DFT results

With phonons alone in r2SCAN, at 300 K, we obtain for Zn$_{3}$PdSc$_{4}$ (Im-3m) (spin-orbit: if heavy) an intrinsic (phonon-limited) resistivity ρ at 300 K of 39.01 uOhm cm and a r2SCAN electron mean free path at 300 K, including any spin-orbit correction of 4.3 nm.
With the Boltzmann equation for a metal (on r2SCAN's electron-phonon coupling, with PBEsol's spin-orbit correction), we obtain for Ir4Zn3Al (Im-3m) (spin-orbit: if heavy) an intrinsic (phonon-limited) resistivity ρ at 300 K of 7.14 uOhm cm, a lowest principal value of ρ$_{e}$-ph at 300 K from r2SCAN with any correction for spin-orbit interaction of 7.14 uOhm cm, a resistivity anisotropy ρ$_{max}$/ρ$_{min}$ (r2SCAN, with any spin-orbit correction) of 1.00, a r2SCAN electron mean free path at 300 K, including any spin-orbit correction of 13.4 nm, a r2SCAN Drude scattering time τ of electrons at 300 K, including any SOC correction of 16.5 fs and a ρ(300 K) for 8 nm × 8 nm wire (r2SCAN, SOC-corrected where applicable) of 17.6 uOhm cm.
Calculations on PtZr$_{2}$Si$_{2}$ (C2/m) (spin-orbit: if heavy) with the Boltzmann equation for a metal (on r2SCAN's electron-phonon coupling, with PBEsol's spin-orbit correction) yield an intrinsic (phonon-limited) resistivity ρ at 300 K of 75.13 uOhm cm, a lowest principal value of ρ$_{e}$-ph at 300 K from r2SCAN with any correction for spin-orbit interaction of 61.40 uOhm cm, a resistivity anisotropy ρ$_{max}$/ρ$_{min}$ (r2SCAN, with any spin-orbit correction) of 1.42, a r2SCAN electron mean free path at 300 K, including any spin-orbit correction of 3.5 nm, a r2SCAN Drude scattering time τ of electrons at 300 K, including any SOC correction of 8.6 fs and a ρ(300 K) for 8 nm × 8 nm wire (r2SCAN, SOC-corrected where applicable) of 92.2 uOhm cm.